Calculations on Cs2Ni3PdF12 (space group No. 166) with r²SCAN+U yield an effective valence band density of states (300 K) of 1.4e+20 per cm³, an energy separation to the next valence band of the same spin of 0.26 eV and a splitting between the highest spin-up and highest spin-down valence states of 0.23 eV.